First-principles data

We ran r2SCAN with HSE06's shift on amorphous As31Si13Se56 (remark: a learned potential made the glass) and found that its n (λ = 1550 nm) is 2.544.